| crystal | space group | case | experimental value | method | remark | result |
|---|---|---|---|---|---|---|
| Ag1 Na3 Np2 Te6 | C2/m | - | - | r²SCAN+rVV10 | - | me* 21.00 m₀ |
| Al (110)/Gd2O3 (110) | - | - | - | r²SCAN+rVV10 | this method failed a lab check: work of separation | work of separation 1.67 J/m² |
| Ag2 Mo1 O4 | Fd-3m | - | formation enthalpy = -840.6 kJ/mol (298.15 K) | r²SCAN | - | formation energy per atom -1.3 eV atom⁻¹ |
| RbPmF4 | Pnma | - | - | r²SCAN | - | energy separation ΔE to the next valence band 0.00 eV |
| L10 FeNi | P4/mmm | - | - | PBEsol+DMFT at 600 K with a fixed double counting, paramagnetic | - | Eg (DMFT, paramagnetic) 0.0 eV; largest instantaneous local magnetic moment along one axis from DMFT 2.56 μ_B; largest persistent on-site moment along one axis in the paramagnetic DMFT solution 2.19 μ_B |
| GaS/Sb2Te2Se bilayer | - | - | - | r²SCAN+rVV10 | - | interlayer binding energy per unit area 13.39 meV/Å^2; vdW gap width 3.60 Å; potential step due to the interface dipole -0.011 eV |
| Sb2P4O13 | C2/c | - | - | r²SCAN+SOC | - | r2SCAN band gap with spin-orbit coupling 5.04 eV |
| Al3 Sc2 Y3 | Immm | - | - | r²SCAN | - | Fermi-level DOS projected onto Y 4d orbitals (per eV per Y atom) 0.70; Fermi-level DOS projected onto Sc 3d orbitals (per eV per Sc atom) 0.88; Fermi-level DOS projected onto Al 3p orbitals (per eV per Al atom) 0.26 |
| Ga2 Se2 Sr1 Te2 | Cccm | - | - | r²SCAN+rVV10 | - | convex hull distance ΔE_hull 21 meV per atom; cohesive energy of the solid 3.67 eV atom⁻¹; crystallographic density Dx 5.07 g/cm^3; formation enthalpy with spin-orbit coupling -1.030 eV atom⁻¹ |
| AgCu2PS4 | Pmn21 | - | - | r²SCAN | - | root-mean-square displacement of Ag along one axis at 0 K 0.053 Å; root-mean-square displacement of Cu along one axis at 0 K 0.054 Å; root-mean-square displacement of P along one axis at 0 K 0.046 Å; root-mean-square displacement of S along one axis at 0 K 0.051 Å |
| Co1 Mn3 Ni4 | P4/mmm | -1.5% biaxial strain in the (001) plane | - | GGA-PBEsol | doubtful | elastic strain energy 4.446 meV per atom |
| T′-La2PdO4(001) slab | - | terminated by a half-occupied layer of PdO2, with La beneath | - | r²SCAN | - | half the trace of the surface stress tensor (tensile positive) 0.4 N/m |
| Bi3 F6 N1 | Pbcm | - | - | r²SCAN | - | K0 65 GPa |
| Ir4 Rh3(101) slab | I4/mmm | 8.0 Å film | - | vdW-DF2 | - | workfunction 5.3 eV |
| Ag1 Ga1 S5 Zn3 | P1 | S vacancy (V(S)), site 1a at 0.1 0.13 0.4 | - | HSE | further charges may be stable | (2+/0) thermodynamic transition level above the valence band edge 1.07 eV; (2+/0) thermodynamic transition level below the conduction band edge 1.79 eV; (0/2-) thermodynamic transition level above the valence band edge 2.64 eV; (0/2-) thermodynamic transition level below the conduction band edge 0.22 eV |
| K2 S3 | Cmc2_1 | - | - | r²SCAN+rVV10 | - | max. phonon frequency 468 cm-1; highest Γ-point LO phonon wavenumber 468 cm-1; ⟨ωph⟩ 173 cm-1; Debye temperature θD from the average phonon frequency 332 K; maximum phonon gap 192 cm-1; vibrational zero-point energy 32.1 meV per atom |